formula; symmetry; method; magnetic-ion character at the poorer band edge in DMFT, set to 0 if gapless or if a wide band determines the gap [%]; electronic heat capacity coefficient by DMFT [mJ/(mol K²)]
AlTaTiC; P6_3mc; PBEsol+DMFT at 600 K with a fixed double counting; 0.00; 2.96